DFT results

With r2SCAN+rVV10, we obtain for P42/nmc HfO2(001) on Fm-3m SnTe(100), fit 2 a work of separation of 0.356 J/m², a shortest distance across of 2.76 Å and an interface dipole of 0.143 eV.

Calculations on cubic LaPd3(100) grown on cubic ZrN(100) with r2SCAN+rVV10 yield a work of separation of 2.70 J/m², a shortest distance across of 2.27 Å and a contact potential of 2.73 eV.

Calculations on Fd-3m La2Zr2O7(110) on Cmcm La3TaO7(001) with r2SCAN+rVV10 yield a work of separation of 1.64 J/m² and a shortest distance across of 1.94 Å.

With r2SCAN+rVV10, we obtain for orthorhombic CsO(011) grown on tetragonal MgSiAs2(100) a work of separation of 0.54 J/m², a shortest distance across of 1.94 Å and an interface dipole of -2.83 eV.

With r2SCAN+rVV10, we obtain for P-3m1 ZrTe2(0001) on F-43m BN(110) (remark: this method failed a lab check: work of separation) a work of separation of 0.37 J/m².

With r2SCAN+rVV10, we obtain for tetragonal Ti2N(210) grown on cubic ZnS(110) (remark: this method failed a lab check: work of separation) a work of separation of 2.24 J/m².

Calculations on rhombohedral GeSb2Te4(0001) grown on trigonal SrMg2Bi2(0001) with r2SCAN+rVV10 yield a work of separation of 0.424 J/m², a shortest distance across of 3.02 Å and an interface dipole of 0.143 eV.

With r2SCAN+rVV10, we obtain for hexagonal ZrB2(0001) grown on hexagonal NbAu2(10-10) a work of separation of 6.40 J/m², a shortest distance across of 2.32 Å and a contact potential of 2.06 eV.

Calculations on orthorhombic SrGd2O4(001) grown on cubic CsH(100) with r2SCAN+rVV10 yield a work of separation of 0.637 J/m², a shortest distance across of 2.32 Å and an interface dipole of 1.95 eV.

Calculations on the ζ-Fe2N-type Mo2C(101)/Cd(0001) interface with r2SCAN+rVV10 yield a work of separation of 2.13 J/m², a work of adhesion (at most twice the metal's surface energy) of 0.919 J/m², a contact angle of 0 degrees and a spacing of 1.98 Å.

With r2SCAN+rVV10, we obtain for the rock salt-type NbC(001)/W(110) interface a work of separation of 3.96 J/m², a work of adhesion (at most twice the metal's surface energy) of 3.96 J/m², a contact angle of 89.4 degrees and a spacing of 1.44 Å.

Calculations on monoclinic ZnSiO3(100) grown on rhombohedral Sr3P2O8(0001) with r2SCAN+rVV10 yield a work of separation of 1.50 J/m², a shortest distance across of 1.97 Å and an interface dipole of 2.28 eV.

With r2SCAN+rVV10, we obtain for P4/nmm LaOBr(001) on R-3m CuCrO2(1-102) a work of separation of 0.399 J/m², a shortest distance across of 2.83 Å and an interface dipole of -0.381 eV.

With r2SCAN+rVV10, we obtain for Im-3m Ta(110) on I4/mmm Sr2TiO4(001) (remark: this method failed a lab check: work of separation) a work of separation of 1.77 J/m².

With r2SCAN+rVV10, we obtain for orthorhombic ScAlN2(100) [wurtzite (11-20)] grown on hexagonal K3As(0001) a work of separation of 0.460 J/m², a shortest distance across of 2.60 Å and an interface dipole of 1.08 eV.

Calculations on tetragonal Si3Ge(110) [diamond structure (100)] grown on PbFCl-type NdOCl(001) with r2SCAN+rVV10 yield a work of separation of 0.507 J/m², a shortest distance across of 3.03 Å and an interface dipole of -0.378 eV.

Calculations on P3121 B2O3(01-11) on F-43m CdSe(110) with r2SCAN+rVV10 yield a work of separation of 0.19 J/m², a shortest distance across of 3.12 Å and an interface dipole of -0.21 eV.

Calculations on orthorhombic AuSn4(001) grown on fcc Cu(111) with r2SCAN+rVV10 yield a work of separation of 2.01 J/m², a shortest distance across of 2.58 Å and a contact potential of -0.597 eV.

Calculations on trigonal SrMg2Sb2(0001) grown on monoclinic Gd3BiO3(100) with r2SCAN+rVV10 yield a work of separation of 1.02 J/m², a shortest distance across of 1.98 Å and an interface dipole of 0.25 eV.

Calculations on cubic RuGe(100) grown on cubic C(100) with r2SCAN+rVV10 yield a work of separation of 3.35 J/m², a shortest distance across of 1.93 Å and an interface dipole of -0.856 eV.

Calculations on Fd-3m Si(110) on P-4m2 AlGaAs2(112) [zincblende (110)], fit 3 with r2SCAN+rVV10 yield a work of separation of 2.40 J/m², a shortest distance across of 2.39 Å and an interface dipole of 0.33 eV.

Calculations on rock-salt TbAs(100) grown on trigonal CaMg2Bi2(0001) with r2SCAN+rVV10 (remark: this method failed a lab check: work of separation) yield a work of separation of 1.01 J/m².

With r2SCAN+rVV10, we obtain for Fm-3m TiN(100) on Fd-3m LaMg2(110) a work of separation of 1.57 J/m², a shortest distance across of 2.06 Å and a contact potential of -0.809 eV.

With r2SCAN+rVV10, we obtain for cubic V3Si(100) grown on tetragonal BaTe2(112) (remark: this method failed a lab check: work of separation) a work of separation of 2.08 J/m².